Simulation summary

Crystal & Functional & Energy given off on taking up solid S [eV per S atom] & Mass that the first step takes up as S [%] \\
\hline
marcasite-type CoTe2 & DFT-r2SCAN & 0.57 & 13.6 \\